MgHf2Ti (No. 123) / DFT-PBEsol / elastic constant C13: 60.89 GPa / elastic constant C33: 98.89 GPa / elastic constant C44: 57.73 GPa / VRH Poisson's ratio: 0.280 / polycrystalline longitudinal elastic wave velocity vl: 3.981 km/s / transverse wave speed cT in a polycrystalline solid: 2.200 km/s
LiAlSiO4·H2O (Pna21) / DFT-r2SCAN / vibrational Helmholtz energy A_vib at 50 K: 136 meV per atom / vibrational Helmholtz energy A_vib at 100 K: 135 meV per atom / vibrational Helmholtz energy A_vib at 200 K: 129 meV per atom / vibrational Helmholtz energy A_vib at 298 K: 117 meV per atom / vibrational Helmholtz energy A_vib at 600 K: 54 meV per atom / vibrational Helmholtz energy A_vib at 1000 K: -76 meV per atom
cubic SiP2 / r2SCAN+SOC (remark: The undoped crystal's own electrons and holes change the coefficient by 10 μV/K or more up to 10²¹ per cm³ at 300 K, up to 10²¹ at 600 K and up to 10²¹ at 900 K, and the second set's often at heavier doping and lower temperature too. Those values hang on the overlap, and on giving electrons and holes the same relaxation time. r2SCAN can close a real gap. HSE06 gives these bands no gap) / undoped thermopower S at 300 K with relaxation time inversely proportional to the DOS: 4 μV K⁻¹ / undoped thermopower S at 600 K with relaxation time inversely proportional to the DOS: -5 μV K⁻¹ / undoped thermopower S at 900 K with relaxation time inversely proportional to the DOS: -19 μV K⁻¹
ScCr5N6 (No. 12), at 4 GPa / BEEF-vdW / calculated Eg: 0.00 eV
CuGaTe2 (11-20) surface (No. 156), 6.4 Å film / DFT-r2SCAN / CBM depth below vacuum: 4.39 eV
ZnYGaSn (No. 47) / MACE-MPA-0 (machine-learned potential) / lowest optical phonon frequency at Γ (imaginary shown as negative): 71.63 cm^-1
CaAg2Te2 (No. 164) / perturbation theory (r2SCAN) / ε∞ (AMSET input): 8.0
Sr2IrB10 (No. 55) / DFT-r2SCAN / ε″ (interband, 3 eV): 7.1 / ε″ (interband, 5 eV): 5.4
amorphous In11.7Zn11.3Sn10.5Ge5.5O60.9 / r2SCAN+rVV10 (remark: a learned potential made the glass) / isochoric specific heat capacity from harmonic phonons at 500 K: 0.475 kJ/(kg K) / isochoric specific heat capacity from harmonic phonons at 600 K: 0.490 kJ/(kg K)
Li7MgTe2 (R3m) / r2SCAN+rVV10 / volume per atom: 20.7 A^3/atom
Sr2BN2F (No. 62), point defect Li_Sr, site 4c at 0.18 0.25 0.52 / r2SCAN with HSE06 band edges (remark: further charges may be stable) / zero-phonon energy for electron capture at a centre of charge 0: 2.80 eV / structural relaxation energy after a defect of charge 0 captures an electron: 0.63 eV / mean phonon energy ħω for electron capture at q = 0: 55 meV / Huang–Rhys factor (lower bound) for electron capture in the 0 charge state: 11.5 / classical electron capture barrier for charge state 0: 1.85 eV / Eem (radiative e⁻ capture, initial charge 0): 2.17 eV
Sr2CuZnO4 (P4/mmm) / DFT-r2SCAN / volume per atom: 15.8 A^3/atom